DFT results

r2SCAN meta-GGA gives Y4Ga4O11 in P1 a largest eigenvalue of κ_lat (r2SCAN, phonon BTE, T = 300 K) of 3.49 W/mK.
r2SCAN meta-GGA gives Mg2InPN4 in Pmn21, #31 a largest eigenvalue of κ_lat (r2SCAN, phonon BTE, T = 300 K) of 33.76 W/mK and a κL(isotopically pure)/κL(natural) − 1 (r2SCAN, 300 K) of 1.74 %.
r2SCAN meta-GGA predicts that Ti3O3N2 in Cmcm has a largest eigenvalue of κ_lat (r2SCAN, phonon BTE, T = 300 K) of 10.78 W/mK and a κ_lat/α_linear (r2SCAN, 300 K) of 1.59 MW/m.
r2SCAN meta-GGA predicts that KMo2O4 in P-1, #2 (temperature: 300) has a largest eigenvalue of κ_lat (r2SCAN, phonon BTE, T = 300 K) of 9.10 W/mK, a mean κ_lat at 300 K with no phonon–isotope scattering (r2SCAN phonon BTE) of 6.72 W/mK, a 4ph scattering rate Γ_4ph normalised by the total rate for heat-carrying modes at 300 K (BTE with r2SCAN force constants) of 5.2 %, a mean free path above which phonons carry half of the heat at 300 K (Boltzmann transport, r²SCAN) of 20.6 nm, a κL along a at 300 K (BTE, r2SCAN) of 9.09 W/mK and a κph(300 K) parallel to b from the Peierls–Boltzmann equation at the r²SCAN level of 8.25 W/mK.
r2SCAN meta-GGA gives Cu2CdSiS4 in Pmn21, #31 (temperature: 300) a largest eigenvalue of κ_lat (r2SCAN, phonon BTE, T = 300 K) of 4.43 W/mK, a mean κ_lat at 300 K with no phonon–isotope scattering (r2SCAN phonon BTE) of 4.00 W/mK, a 4ph scattering rate Γ_4ph normalised by the total rate for heat-carrying modes at 300 K (BTE with r2SCAN force constants) of 13.0 %, a mean free path above which phonons carry half of the heat at 300 K (Boltzmann transport, r²SCAN) of 163.5 nm, a κL along a at 300 K (BTE, r2SCAN) of 4.06 W/mK and a κph(300 K) parallel to b from the Peierls–Boltzmann equation at the r²SCAN level of 3.39 W/mK.
r2SCAN meta-GGA predicts that Ag2Ga2Se3S in C2, #5 has a largest eigenvalue of κ_lat (r2SCAN, phonon BTE, T = 300 K) of 0.64 W/mK.
r2SCAN+rVV10 gives Sr4TiN4 in P-1, #2 a largest eigenvalue of κ_lat (r2SCAN, phonon BTE, T = 300 K) of 3.21 W/mK.